Simulation summary

We ran MS0 on IrPtCuGa in F-43m and found that its unit cell volume (16 atoms) is 211.3 Å³.
When ZrFe5Ge in Pnma is calculated with DFT (r2SCAN), the unit cell volume (28 atoms) is 383.3 Å³.
When NaInSn in P63mc is calculated with DFT (r2SCAN), the unit cell volume is 160.9 Å³, the number of formula units Z is 2 and the volume per atom is 26.82 Å³.
When BiRbTe₂ in R3̄m is calculated with DFT (PBE), the cell volume V (hexagonal axes, Z = 3) is 479.8 Å³ and the volume per atom is 39.98 Å³.
When BeTe in F-43m is calculated with OFR2, the conventional cell volume (Z = 4) is 179.3 Å³ and the volume per atom is 22.41 Å³.
We ran DFT (LDA) on HgSbTe₂ in Amm2 and found that its unit cell volume (Z = 2) is 228.0 Å³ and its volume per atom is 28.50 Å³.
We ran DFT (PBEsol) on Ta₂S₅ in C2/m and found that its unit cell volume is 349.6 Å³ and its number of atoms in the cell is 14.
We ran SevenNet-0 (machine-learned potential) on PdRu in Pm3̄m and found that its cell volume V is 29.19 Å³ and its number of atoms in the cell is 2.
We ran hybrid DFT (HSE06) on PtSi2 in Fm-3m and found that its unit cell volume is 190.0 Å³ and its number of atoms in the cell is 12.
We ran PET-OMat-S (machine-learned potential) on Cu2CoSnS4 in Fmm2 and found that its conventional cell volume (Z = 4) is 632.5 Å³.
When GaInSb₂ in P3m1 is calculated with PET-MAD-S 1.6 (machine-learned potential), the unit cell volume is 127.9 Å³, the number of atoms in the cell is 4 and the volume per atom is 31.98 Å³.
We ran SevenNet-0 (machine-learned potential) on AgSe in F-43m and found that its cell volume V (8 atoms) is 213.9 Å³.
When La₆Ge₂I₃Br₄ in C2/m is calculated with r²SCAN+rVV10, the cell volume V is 1072 Å³ and the number of atoms in the cell is 30.
We ran DFT (r2SCAN) on RhGa₂CuS₅ in P2₁/m and found that its unit cell volume (18 atoms) is 345.8 Å³.
When Nb3Mo2CrN6 in C2/m is calculated with PET-OMat-S (machine-learned potential) (remark: not the ground state), the conventional cell volume is 250.1 Å³, the number of formula units Z is 2 and the volume per atom is 10.42 Å³.
We ran SevenNet-l3i5 (machine-learned potential) on Ir₄MnLa₂As₃ in P4̄m2 (remark: not the ground state) and found that its unit cell volume is 189.2 Å³ and its number of atoms in the cell is 10.
When NaGaS in C2/m is calculated with DFT (r2SCAN), the cell volume (Z = 8) is 523.7 Å³.
We ran optB88-vdW on Mg₂SrBaSeS₃ in Pmm2 and found that its unit cell volume is 203.7 Å³ and its number of formula units Z is 1.
We ran hybrid DFT (HSE06) on In₄GeO₄ in Cmc2₁ and found that its unit cell volume is 801.8 Å³, its number of formula units Z is 4 and its volume per atom is 22.27 Å³.
When PaPdPtZn in P4/nmm is calculated with DFT (r2SCAN), the volume of the conventional unit cell is 148.6 Å³, the number of formula units Z is 2 and the volume per atom is 18.58 Å³.
When FeCo2NiB2 in Fmm2 is calculated with hybrid DFT (HSE06), the unit cell volume is 217.8 Å³ and the number of atoms in the cell is 24.
When Pb3Sn2SSe4 in R3m is calculated with DFT (PBEsol), the unit cell volume (hexagonal axes, Z = 3) is 810.2 Å³.
When Eu2PtSbCl in R3m is calculated with DFT (r2SCAN), the unit cell volume (hexagonal axes) is 408.9 Å³ and the number of formula units Z is 3.
When barite-type PbSO₄ is calculated with PET-MAD (a learned potential that was trained on r²SCAN), at its own relaxed structure and not DFT's, the unit cell volume (Z = 4) is 319.7 Å³ and the volume per atom is 13.32 Å³.